P-3m1 PtS2(0001) on P63/mmc MoTe2(0001) was studied in r2SCAN+rVV10 with HSE06 band edges, where its valence band offset of PtS₂ with respect to MoTe₂ equals -0.451 eV and its conduction band offset of PtS₂ with respect to MoTe₂ equals -0.460 eV. Within r2SCAN+rVV10 with HSE06 band edges, a B1 KF(100)/cubic Cu₃NbS₄(110) heterostructure, fit 2 is found to have a valence band offset of KF with respect to Cu₃NbS₄ of -4.11 eV and a conduction band offset of KF with respect to Cu₃NbS₄ of 1.71 eV. P-3m1 BaMg2Bi2(10-11) on Pnma Mg2SiO4(100) was studied in r2SCAN+rVV10 with HSE06 band edges, where its valence band offset of BaMg₂Bi₂ with respect to Mg₂SiO₄ equals 4.72 eV and its conduction band offset of BaMg₂Bi₂ with respect to Mg₂SiO₄ equals -1.49 eV. a tetragonal Bi₂O₂Se(103)/rhombohedral GeSb₂Te₄(0001) heterostructure was studied in r2SCAN+rVV10 with HSE06 band edges, where its valence band offset of Bi₂O₂Se with respect to GeSb₂Te₄ equals -0.766 eV. Within r2SCAN+rVV10 with HSE06 band edges, P21/c Ag2SiS3(10-1) on I41/amd ZrSiO4(100) is found to have a valence band offset of Ag₂SiS₃ with respect to ZrSiO₄ of 3.53 eV and a conduction band offset of Ag₂SiS₃ with respect to ZrSiO₄ of -0.456 eV. Within r2SCAN+rVV10 with HSE06 band edges, a cubic ZnS(110)/cubic RuS₂(100) heterostructure is found to have a valence band offset of ZnS with respect to RuS₂ of -0.413 eV and a conduction band offset of ZnS with respect to RuS₂ of 1.24 eV. an orthorhombic SrH₂(100)/chalcopyrite-type ZnSnSb₂(110) heterostructure was studied in r2SCAN+rVV10 with HSE06 band edges, where its valence band offset of SrH₂ with respect to ZnSnSb₂ equals -1.95 eV and its conduction band offset of SrH₂ with respect to ZnSnSb₂ equals 1.90 eV. Within r2SCAN+rVV10 with HSE06 band edges, a triclinic HfZrO₄(001) [baddeleyite (001)]/chalcopyrite CuBS₂(101) heterostructure is found to have a valence band offset of HfZrO₄ with respect to CuBS₂ of -2.36 eV and a conduction band offset of HfZrO₄ with respect to CuBS₂ of 0.272 eV. Within r2SCAN+rVV10 with HSE06 band edges, a cubic AlAs(111)A/trigonal La₂O₃(0001) heterostructure is found to have a valence band offset of AlAs with respect to La₂O₃ of 3.26 eV and a conduction band offset of AlAs with respect to La₂O₃ of -0.0353 eV. a tetragonal InGaSb₂(100) [zincblende (110)]/rutile-type CoF₂(100) heterostructure was studied in r2SCAN+rVV10 with HSE06 band edges, where its valence band offset of InGaSb₂ with respect to CoF₂ equals 2.83 eV and its conduction band offset of InGaSb₂ with respect to CoF₂ equals -2.02 eV. Within r2SCAN+rVV10 with HSE06 band edges, P21/c SrBiO3(010) on P213 ZrOS(110) is found to have a valence band offset of SrBiO₃ with respect to ZrOS of -0.316 eV and a conduction band offset of SrBiO₃ with respect to ZrOS of -2.71 eV. a post-perovskite CaPtO₃(110)/cubic BaSnO₃(110) heterostructure was studied in r2SCAN+rVV10 with HSE06 band edges, where its valence band offset of CaPtO₃ with respect to BaSnO₃ equals 1.18 eV and its conduction band offset of CaPtO₃ with respect to BaSnO₃ equals 1.70 eV. a trigonal La₂O₂Se(0001)/NaCl-type TbN(100) heterostructure was studied in r2SCAN+rVV10 with HSE06 band edges (remark: 4f levels left out), where its valence band offset of La₂O₂Se with respect to TbN equals -1.11 eV and its conduction band offset of La₂O₂Se with respect to TbN equals 1.42 eV. Within r2SCAN+rVV10 with HSE06 band edges, a tetragonal SrS₂(001)/cubic CdSe(100) heterostructure is found to have a valence band offset of SrS₂ with respect to CdSe of 1.05 eV and a conduction band offset of SrS₂ with respect to CdSe of 2.04 eV. a hexagonal WSe₂(0001)/tetragonal CuInSe₂(101) heterostructure was studied in r2SCAN+rVV10 with HSE06 band edges, where its valence band offset of WSe₂ with respect to CuInSe₂ equals 0.50 eV and its conduction band offset of WSe₂ with respect to CuInSe₂ equals 1.18 eV. Within r2SCAN+rVV10 with HSE06 band edges, a monoclinic LaTaO₄(100)/sulvanite-type Cu₃VSe₄(110) heterostructure is found to have a valence band offset of LaTaO₄ with respect to Cu₃VSe₄ of -2.48 eV and a conduction band offset of LaTaO₄ with respect to Cu₃VSe₄ of 0.825 eV.